Simulation summary

When W2CrPdN (P4/mmm) is calculated with GGA-PBEsol, the volume of the conventional unit cell (5 atoms) is 63.32 Å³. We ran r²SCAN on La6Ir3O (Cmc21) and found that its volume of the conventional unit cell (Z = 4) is 1132 Å³. We ran r²SCAN on Nb2CoIrPd8 (P-4m2) and found that its volume of the conventional unit cell is 188.1 Å³ and its number of atoms in the cell is 12. When ZrPtGa (P63/mmc) is calculated with r2SCAN+SOC, the volume of the conventional unit cell is 102.6 Å³ and the number of formula units Z is 2. When Mn2Sb2Te5 (P-3m1) is calculated with rev-vdW-DF2, the volume of the conventional unit cell is 257.6 Å³ and the number of formula units Z is 1. When CaYZn4 (Immm) is calculated with GGA-PBEsol, the volume of the conventional unit cell (Z = 2) is 239.0 Å³. We ran GGA-PBEsol on NiAgAl4 (P4/mmm) and found that its volume of the conventional unit cell is 99.47 Å³ and its number of atoms in the cell is 6. When Al2Ge (Pmma) is calculated with r²SCAN, the volume of the conventional unit cell is 1427 Å³, the number of atoms in the cell is 78 and the volume per atom is 18.30 Å³. We ran r²SCAN on lithium azide (LiN3) and found that its volume of the conventional unit cell is 85.51 Å³ and its number of formula units Z is 2. When YScIn2N4 (Fmmm) is calculated with vdW-DF, the volume of the conventional unit cell is 877.5 Å³ and the number of formula units Z is 8. When InSb is calculated with revPBE, the volume of the conventional unit cell (Z = 4) is 296.3 Å³. We ran HSE on In4Sn (C2/m) and found that its volume of the conventional unit cell (10 atoms) is 268.5 Å³. We ran HISS on BaMgAg2Ga (Imm2) (remark: doubtful: it relaxed to a cell whose proportions differ from the given one's by over 8%) and found that its volume of the conventional unit cell (Z = 2) is 256.0 Å³ and its volume per atom is 25.60 Å³. When calcite-type ZnCO3 is calculated with r²SCAN, the volume of the conventional unit cell (hexagonal axes, 30 atoms) is 281.4 Å³. We ran r²SCAN on Th6Ni5Bi5Sb3 (R3m) and found that its volume of the conventional unit cell (hexagonal axes) is 1650 Å³ and its number of atoms in the cell is 57. We ran GGA-PBEsol on V2NiRu7Si6 (Fmm2) and found that its volume of the conventional unit cell is 790.9 Å³ and its number of formula units Z is 4. We ran r²SCAN on Mg3PdPt2 (P4/mmm) and found that its volume of the conventional unit cell is 93.06 Å³ and its number of atoms in the cell is 6. When La3Bi5O8Te4 (Cm) is calculated with r2SCAN+D4, the volume of the conventional unit cell is 834.8 Å³, the number of atoms in the cell is 40 and the volume per atom is 20.87 Å³. When c-Zr3N4 (I-43d) is calculated with r2SCAN+SOC, the volume of the conventional unit cell (Z = 4) is 311.2 Å³. When Zr5IrSb3 (P63/mcm) is calculated with r²SCAN, the volume of the conventional unit cell is 384.5 Å³ and the number of atoms in the cell is 18. We ran r²SCAN on Hf2SiGe3N8 (C2/m) and found that its volume of the conventional unit cell is 304.4 Å³ and its number of formula units Z is 2. When V2Zn (P21/m) is calculated with r²SCAN, the volume of the conventional unit cell (Z = 2) is 83.10 Å³. We ran GGA-PBEsol on YScO2 (R-3m) and found that its volume of the conventional unit cell (hexagonal axes, Z = 3) is 196.1 Å³ and its volume per atom is 16.34 Å³. We ran GGA-PBEsol on PbSiP2 (P3m1) and found that its volume of the conventional unit cell is 104.4 Å³, its number of atoms in the cell is 4 and its volume per atom is 26.09 Å³. We ran GGA-PBEsol on Al5In3P2N2Sb4 (Cm) and found that its volume of the conventional unit cell is 724.5 Å³, its number of formula units Z is 2 and its volume per atom is 22.64 Å³. When YAlGeO5 (Pbam) is calculated with r²SCAN, the volume of the conventional unit cell (32 atoms) is 338.2 Å³ and the volume per atom is 10.57 Å³. We ran r²SCAN on La2Ir4Sb3As (P-4m2) and found that its volume of the conventional unit cell (10 atoms) is 210.9 Å³. When In4Sb2AsP (P-42m) is calculated with PET-OMat-S+D3(BJ) (machine-learned potential), the volume of the conventional unit cell is 247.5 Å³ and the number of atoms in the cell is 8. When Hf2TaNbRe2 (C2/m) is calculated with GGA-PBEsol, the volume of the conventional unit cell (12 atoms) is 216.4 Å³. When ZrBr2 (P-1) is calculated with r2SCAN+rVV10, the volume of the conventional unit cell is 495.9 Å³, the number of atoms in the cell is 18 and the volume per atom is 27.55 Å³. We ran r2SCAN+rVV10 on Li2ZrCl6 (R-3) and found that its volume of the conventional unit cell (hexagonal axes) is 602.9 Å³ and its number of atoms in the cell is 27. When NaScW2O8 (P2) is calculated with r²SCAN, the volume of the conventional unit cell is 142.8 Å³ and the number of formula units Z is 1.